DFT results

monoclinic cadmium tetraphosphide (CdP₄) (P2₁/c) / the RPA on a reaction (on r²SCAN's orbitals, with some energies from r²SCAN) (remark: with the correction of another form of a product) / RPA-calculated energy liberated on incorporation of O₂ 6.25 eV per molecule